Calculated properties

crystal & space group & theory & remark & magnetic moment per formula unit [μB] \\
\hline
MgSnF6 & Fm-3m & DFT-LDA & - & 0.00 \\
CrRh3 & Pm-3m & DFT-LDA & other calculations of this phase find no net moment & 1.06 \\
FeRuZn6 & Cmcm & HSE06 hybrid DFT & - & 0.00 \\
BaSrLaFeO6 & F-43m & SCAN0 & not the ground state & 3.0 \\
Mn20Al3B6 & Fm-3m & DFT (PBE) & another spin order may be lower & 19.34 \\
K2Na2Eu4Nb2O13 & C2/c & r2SCAN meta-GGA & - & 24.00 \\
Ba2YCrO6 & Fm-3m & r²SCAN+U & - & 1.0 \\
LiTlBaMgMoO4(PO4)2 & P-3 & r²SCAN+rVV10 & - & 0.00 \\
Na2Mn3O7 & P-1 & HSE06 hybrid DFT & the magnetic order is undecided & 0.00 \\
Ba2Cu2O5 & Pna21 & r²SCAN+U & - & 0.00 \\
Ag3Pb(PO4)2 & C2/m & r2SCAN meta-GGA & - & 0.00 \\
WReTe2 & Cm & r²SCAN+rVV10 & - & 0.00 \\
Ba2AlPS2 & Pnma & HSE06 hybrid DFT & - & 0.00 \\
BeVSiO4 & Cmcm & r²SCAN+U & - & 0.00 \\
Cs4NaPbNS3 & P21/c & r2SCAN meta-GGA & - & 0.00 \\
CsRbMnF5 & Pmmm & HSE06 hybrid DFT & other calculations of this phase find no net moment & 4.0 \\
Nb2Be3Al & P63/mmc & r2SCAN meta-GGA & - & 0.00 \\
Pd4VMo7N6 & P-6m2 & r2SCAN meta-GGA & - & 0.00 \\
MnFePtCo & Imm2 & PBEsol+SOC & - & 0.00 \\
SmAg2Ge2 & I4/mmm & r2SCAN meta-GGA & other calculations of this phase find no net moment & 5.69 \\
CaMgTe2 & I-42d & HSE06 hybrid DFT & - & 0.00 \\
CaScSb & P4/nmm & r²SCAN+rVV10 & the magnetic order is undecided & 0.00 \\
CeNb2C3 & C2/m & r2SCAN meta-GGA & - & 0.00 \\
ScFe3C2 & P6/mmm & r2SCAN meta-GGA & the magnetic order is undecided & 2.57 \\